Computed values

We ran r2SCAN+rVV10 on Rb2Li2ZrTe4 (space group C222) and found that its 44 component of the elastic stiffness tensor in Voigt notation is 7.2 GPa, its 55 component of the elastic stiffness tensor in Voigt notation is 9.4 GPa and its 66 component of the elastic stiffness tensor in Voigt notation is 7.9 GPa.

We ran r²SCAN on TaFeRhPt (space group Pmmm) and found that its 11 component of the elastic stiffness tensor in Voigt notation is 342 GPa, its 12 component of the elastic stiffness tensor in Voigt notation is 175 GPa, its 13 component of the elastic stiffness tensor in Voigt notation is 200 GPa, its 22 component of the elastic stiffness tensor in Voigt notation is 426 GPa, its 23 component of the elastic stiffness tensor in Voigt notation is 175 GPa and its 33 component of the elastic stiffness tensor in Voigt notation is 357 GPa.

When KCrP2S7 (space group C2) is calculated with r²SCAN, the 11 component of the elastic stiffness tensor in Voigt notation is 79.2 GPa, the 12 component of the elastic stiffness tensor in Voigt notation is 15.6 GPa, the 13 component of the elastic stiffness tensor in Voigt notation is 8.3 GPa, the 22 component of the elastic stiffness tensor in Voigt notation is 54.0 GPa, the 23 component of the elastic stiffness tensor in Voigt notation is 6.1 GPa and the 33 component of the elastic stiffness tensor in Voigt notation is 24.2 GPa.

We ran r²SCAN on ScMgCu (space group P-62m) and found that its 11 component of the elastic stiffness tensor in Voigt notation is 97.8 GPa, its 12 component of the elastic stiffness tensor in Voigt notation is 55.7 GPa, its 13 component of the elastic stiffness tensor in Voigt notation is 66.3 GPa, its 33 component of the elastic stiffness tensor in Voigt notation is 83.1 GPa and its 44 component of the elastic stiffness tensor in Voigt notation is 49.9 GPa.

We ran r2SCAN+U on FeSc2VO6 (space group P1) and found that its 44 component of the elastic stiffness tensor in Voigt notation is 62.7 GPa, its 55 component of the elastic stiffness tensor in Voigt notation is 75.9 GPa, its 66 component of the elastic stiffness tensor in Voigt notation is 75.9 GPa, its 14 component of the elastic stiffness tensor in Voigt notation is 3.7 GPa, its 15 component of the elastic stiffness tensor in Voigt notation is 13.0 GPa and its 16 component of the elastic stiffness tensor in Voigt notation is -2.7 GPa.

When Ca5Sn2P6 (space group Pbam) is calculated with r²SCAN, the 44 component of the elastic stiffness tensor in Voigt notation is 17.7 GPa, the 55 component of the elastic stiffness tensor in Voigt notation is 30.5 GPa and the 66 component of the elastic stiffness tensor in Voigt notation is 26.5 GPa.

We ran r²SCAN on Hf3IrN (space group Cmcm) and found that its 11 component of the elastic stiffness tensor in Voigt notation is 285 GPa, its 12 component of the elastic stiffness tensor in Voigt notation is 166 GPa, its 13 component of the elastic stiffness tensor in Voigt notation is 137 GPa, its 22 component of the elastic stiffness tensor in Voigt notation is 297 GPa, its 23 component of the elastic stiffness tensor in Voigt notation is 141 GPa and its 33 component of the elastic stiffness tensor in Voigt notation is 345 GPa.

When BaLaCuTeSe2 (space group Cmcm) is calculated with r2SCAN+rVV10 (remark: elastically unstable), the 44 component of the elastic stiffness tensor in Voigt notation is -15.0 GPa, the 55 component of the elastic stiffness tensor in Voigt notation is 24.3 GPa and the 66 component of the elastic stiffness tensor in Voigt notation is 32.2 GPa.

When HfTi2AgN (space group P4/mmm) is calculated with r²SCAN, the 11 component of the elastic stiffness tensor in Voigt notation is 278 GPa, the 12 component of the elastic stiffness tensor in Voigt notation is 153 GPa, the 13 component of the elastic stiffness tensor in Voigt notation is 82.5 GPa, the 33 component of the elastic stiffness tensor in Voigt notation is 350 GPa, the 44 component of the elastic stiffness tensor in Voigt notation is 80.1 GPa and the 66 component of the elastic stiffness tensor in Voigt notation is 61.8 GPa.

We ran r²SCAN on YPd2Si2 (space group I4/mmm) and found that its 11 component of the elastic stiffness tensor in Voigt notation is 215 GPa, its 12 component of the elastic stiffness tensor in Voigt notation is 73.8 GPa, its 13 component of the elastic stiffness tensor in Voigt notation is 121 GPa, its 33 component of the elastic stiffness tensor in Voigt notation is 231 GPa, its 44 component of the elastic stiffness tensor in Voigt notation is 71.6 GPa and its 66 component of the elastic stiffness tensor in Voigt notation is 46.8 GPa.

We ran r²SCAN on Sc3CuAl3Si2 (space group P-62m) and found that its 11 component of the elastic stiffness tensor in Voigt notation is 188 GPa, its 12 component of the elastic stiffness tensor in Voigt notation is 63.9 GPa, its 13 component of the elastic stiffness tensor in Voigt notation is 66.3 GPa, its 33 component of the elastic stiffness tensor in Voigt notation is 192 GPa and its 44 component of the elastic stiffness tensor in Voigt notation is 95.5 GPa.

We ran r2SCAN+rVV10 on Rb2Zn5Sb4 (space group Cmcm) and found that its 44 component of the elastic stiffness tensor in Voigt notation is 15.6 GPa, its 55 component of the elastic stiffness tensor in Voigt notation is 21.9 GPa and its 66 component of the elastic stiffness tensor in Voigt notation is 21.8 GPa.

We ran r²SCAN on BaPdPtAl (space group R3m) and found that its 11 component of the elastic stiffness tensor in Voigt notation is 112 GPa, its 12 component of the elastic stiffness tensor in Voigt notation is 49.7 GPa, its 13 component of the elastic stiffness tensor in Voigt notation is 42.9 GPa, its 33 component of the elastic stiffness tensor in Voigt notation is 92.0 GPa, its 44 component of the elastic stiffness tensor in Voigt notation is 20.3 GPa and its 14 component of the elastic stiffness tensor in Voigt notation is 0.9 GPa.

We ran r²SCAN on NbMoGa (space group I4mm) and found that its 11 component of the elastic stiffness tensor in Voigt notation is 294 GPa, its 12 component of the elastic stiffness tensor in Voigt notation is 144 GPa, its 13 component of the elastic stiffness tensor in Voigt notation is 131 GPa, its 33 component of the elastic stiffness tensor in Voigt notation is 331 GPa, its 44 component of the elastic stiffness tensor in Voigt notation is 88.9 GPa and its 66 component of the elastic stiffness tensor in Voigt notation is 127 GPa.

When La3Zn2Ga (space group Cmmm) is calculated with r²SCAN, the 44 component of the elastic stiffness tensor in Voigt notation is 34.4 GPa, the 55 component of the elastic stiffness tensor in Voigt notation is 34.1 GPa and the 66 component of the elastic stiffness tensor in Voigt notation is 12.0 GPa.

When ordered In0.125Al0.875N (space group Cm) is calculated with r²SCAN, the 46 component of the elastic stiffness tensor in Voigt notation is 2.7 GPa.